Q: What does r²SCAN, from the Fermi surface give for the barium aluminum silicide Ba₂Al₇Si (P4̄m2)?
A: The average plasma frequency ωp is 4.19 eV.